Task: estimate the r2SCAN result for rhombohedral Al5Zn12Ca2 in R-3m.
Answer: N(EF) 0.23 per eV per atom

Task: estimate the r2SCAN result for tetragonal Y5PS4 in I4/m.
Answer: N(EF) 0.43 per eV per atom